Q: What does BEEF-vdW give for AsSeBr (P21/m)?
A: The unit cell volume (6 atoms) is 179.9 Å³.

Q: What does DFT-r2SCAN give for Ti<sub>7</sub>Co<sub>3</sub> (P6<sub>3</sub>mc)?
A: The unit cell volume is 303.6 Å³, the number of formula units Z is 2 and the volume per atom is 15.18 Å³.

Task: estimate the DFT-PBEsol result for Cu<sub>3</sub>In (P6<sub>3</sub>/mmc).
Answer: unit cell volume (8 atoms) 109.5 Å³

Task: estimate the DFT-HSE06 result for DySnSbO<sub>6</sub> (P312).
Answer: unit cell volume 117.4 Å³ and number of atoms in the cell 9

Task: estimate the DFT-r2SCAN result for Sc3V11C12 (R-3).
Answer: unit cell volume (hexagonal axes) 1604 Å³ and number of atoms in the cell 156

Q: What does TPSS give for CdSb2 (I4122)?
A: The unit cell volume is 384.0 Å³ and the number of atoms in the cell is 12.

Q: What does DFT-r2SCAN give for CaRhIn<sub>4</sub> (Pmma)?
A: The unit cell volume (12 atoms) is 276.4 Å³ and the volume per atom is 23.03 Å³.

Q: What does DFT-r2SCAN give for L12 TiPt<sub>3</sub> (Pm-3m)?
A: The unit cell volume (Z = 1) is 60.45 Å³ and the volume per atom is 15.11 Å³.

Task: estimate the DFT-PBE result for B3 aluminium arsenide.
Answer: unit cell volume (Z = 4) 188.8 Å³

Q: What does r²SCAN+U give for YMn2AlO8B2 (Pc)?
A: The unit cell volume is 302.7 Å³, the number of formula units Z is 2 and the volume per atom is 10.81 Å³.

Q: What does r²SCAN+U give for NiFe<sub>2</sub>OF<sub>6</sub> (Cc)?
A: The unit cell volume (Z = 4) is 458.8 Å³.

Q: What does DFT-PBEsol give for CuAl (P2<sub>1</sub>3)?
A: The unit cell volume (8 atoms) is 106.2 Å³.

Task: estimate the rev-vdW-DF2 result for PbTiO3 (R3m).
Answer: unit cell volume (hexagonal axes) 187.0 Å³ and number of formula units Z 3

Q: What does DFT-PBEsol give for YAl2N3 (P-3m1)?
A: The unit cell volume (6 atoms) is 61.65 Å³.

Task: estimate the DFT-PBEsol result for NbOsSb (F-43m).
Answer: unit cell volume (Z = 4) 234.6 Å³ and volume per atom 19.55 Å³

Q: What does DFT-r2SCAN give for Zn3As2S6 (I-43m)?
A: The unit cell volume is 1041 Å³ and the number of formula units Z is 4.

Task: estimate the DFT-r2SCAN result for WMn<sub>2</sub>B<sub>4</sub> (Imm2).
Answer: unit cell volume 124.3 Å³ and number of formula units Z 2

Task: estimate the r²SCAN+rVV10 result for Y<sub>4</sub>GeBiTe<sub>2</sub> (P2/m).
Answer: unit cell volume (8 atoms) 230.5 Å³

Q: What does rigid-ion Morse (force field) give for TiGeO<sub>4</sub> (Pmn2<sub>1</sub>)?
A: The unit cell volume is 119.1 Å³ and the number of atoms in the cell is 12.

Q: What does DFT-r2SCAN give for NaLaVO4 (P4/nmm)?
A: The unit cell volume (Z = 2) is 178.9 Å³.

Q: What does DFT-r2SCAN give for RaAg<sub>2</sub>GeSe<sub>4</sub> (I-42m)?
A: The unit cell volume (Z = 2) is 444.2 Å³ and the volume per atom is 27.76 Å³.

Task: estimate the GFN1-xTB (tight binding) result for Ge<sub>2</sub>Si (I4<sub>1</sub>/amd).
Answer: unit cell volume 282.9 Å³ and number of atoms in the cell 12

Task: estimate the GFN1-xTB (tight binding) result for In2PAs (Pm).
Answer: unit cell volume 327.0 Å³ and number of formula units Z 3

Q: What does PET-OMAD-S (machine-learned potential) give for MgHfIrTl (F-43m)?
A: The unit cell volume (16 atoms) is 286.2 Å³.